Computed values

Compound & Space group & experimental value & Method & Result \\
\hline
tetragonal AuI & I41/amd & AuI (P42/ncm): formation enthalpy = 0.2 kcal/mol (298 K) & r2SCAN+rVV10 & E_f 0.02 eV atom⁻¹ \\
orthorhombic CeRuB4 & Cmmm & - & r²SCAN & volume 10.5 Å³ per atom \\